DFT results

| Formula | Symmetry | Functional | Result |
|---|---|---|---|
| monoclinic Cd2ClP3 | C2/c, #15 | r2SCAN | elastic constant C11 88.7 GPa; elastic constant C12 46.5 GPa; elastic constant C13 25.0 GPa; elastic constant C22 75.7 GPa; elastic constant C23 29.3 GPa; elastic constant C33 84.8 GPa |
| NaTlTe2 | P-4m2 | PBEsol | ΔH_f -0.31 eV atom⁻¹ |